Simulation summary

Task: estimate the r2SCAN result for Ca1 Rh4 Y1 in F-43m.
Answer: volume 18 Å³/atom

Task: estimate the r2SCAN result for As1 O9 P3 in Cc.
Answer: nearest neighbours (P–O) 1.47 Å and nearest neighbours (As–O) 1.89 Å

Task: estimate the r2SCAN result for Ba8 Ga2 Pt1 in C2/m.
Answer: electrons per atom (filled shells, Ga 4p) 3.5 and band centre from the Fermi level (filled shells, Ga 4p) -0.73 eV

Task: estimate the HSE06 + spin-orbit coupling result for electrons in CuGaSeS in Cc.
Answer: Seebeck coefficient at 600 K (doping 1e+18 per cm³) -349 μV/K, Seebeck coefficient at 600 K (doping 1e+19 per cm³) -167 μV/K and Seebeck coefficient at 600 K (doping 1e+20 per cm³) -53 μV/K

Task: estimate the PBE0, of the electrons alone, at long wavelengths result for Ca2 Hf3 O8 in C2/m.
Answer: birefringence 0.166 and refractive index 1.841

Q: What does HSE06 give for Sb at the Se position (Sb_Se) in Ag3 N1 O3 Se1 in R3c (substitution level 1/4)?
A: The computed widest gap near the Fermi level is 1.509 eV and the computed gap between filled and empty levels is 0.000 eV.

Task: estimate the r2SCAN result for Cu2 Fe1 Pt6 in P4_2/mnm.
Answer: site moments (Fe) 3.53 μB and site moments (Cu) 0.05 μB

Q: What does r2SCAN give for YAuSi3 in P2/m?
A: The wavelength (dip in reflectance) is 490 nm and the reflectance (dip in reflectance) is 50 %.

Task: estimate the HSE06 result for Co at the Hf position (Co_Hf) in As2 Hf1 O7 in P2_1/c (remark: further charges may be stable).
Answer: transition level above valence band (+1/0) 0.22 eV, transition level below conduction band (+1/0) 6.02 eV, transition level above valence band (0/-1) 1.62 eV, transition level below conduction band (0/-1) 4.63 eV, transition level above valence band (-1/-2) 3.09 eV and transition level below conduction band (-1/-2) 3.15 eV

Task: estimate the r2SCAN result for Al1 Li1 Pt2 Sr2 in Ibam.
Answer: mean interband ε2 from 800 to 2500 nm 32

Q: What does r2SCAN+rVV10 give for PtSBr2 in P21/m?
A: The lowest optical phonon at the zone centre (negative if imaginary) is 36.23 cm⁻¹.

Task: estimate the r2SCAN result for K1 O12 P3 Sn4 in R3c.
Answer: mean phonon frequency (K) 140 cm-1, mean phonon frequency (Sn) 126 cm-1, mean phonon frequency (P) 635 cm-1 and mean phonon frequency (O) 489 cm-1